Calculated properties

compound, space group, method, directionally averaged coefficient of linear thermal expansion αL at room temperature from r2SCAN+U [×10⁻⁶ K⁻¹], "mean αL (r²SCAN+U, 300–1000 K) [×10⁻⁶ K⁻¹]", thermodynamic Grüneisen parameter at room temperature from r2SCAN with a Hubbard U correction, thermal pressure coefficient (∂P/∂T)_V at room temperature (r2SCAN+U) [MPa/K]
triclinic Cu11V6O26, No. 2, "r2SCAN+U, quasi-harmonic to first order", 9.4, 10.6, 0.71, 1.92